Formula, Space group, Method, Result
C13H11N3O3, Pc, r2SCAN+rVV10, elastic shear modulus 5.0 GPa; Young's modulus (Y) 13.5 GPa; Poisson coefficient 0.35; mass density 1.53 g/cm3; inverse volume compressibility 14.5 GPa; universal anisotropy factor AU 3.0
Ni17O24, P2/m, r2SCAN+U, elastic shear modulus 71 GPa; Young's modulus (Y) 179 GPa
Ba2GdCl7, P2_1/c, r2SCAN+rVV10, elastic shear modulus 16.0 GPa; Young's modulus (Y) 41.8 GPa; Poisson coefficient 0.31; mass density 4.07 g/cm3; inverse volume compressibility 35.2 GPa; universal anisotropy factor AU 0.18
Cu2InGaS4, I-42m, r2SCAN meta-GGA, elastic shear modulus 32 GPa; Young's modulus (Y) 86 GPa
La2Rh2Bi, P4/mbm, r2SCAN meta-GGA, elastic shear modulus 22.5 GPa; Young's modulus (Y) 62.1 GPa; Poisson coefficient 0.38; mass density 9.62 g/cm3; inverse volume compressibility 88.2 GPa; universal anisotropy factor AU 0.72
Mg9In2Sn, P4/mmm, r2SCAN meta-GGA, elastic shear modulus 23.9 GPa; Young's modulus (Y) 61.1 GPa; Poisson coefficient 0.28; mass density 3.53 g/cm3; inverse volume compressibility 45.6 GPa; universal anisotropy factor AU 0.01
Cu2GaBSe4, I-4, r2SCAN meta-GGA, elastic shear modulus 40 GPa; Young's modulus (Y) 104 GPa
ScPd2Al3, P6/mmm, r2SCAN meta-GGA, elastic shear modulus 72 GPa; Young's modulus (Y) 183 GPa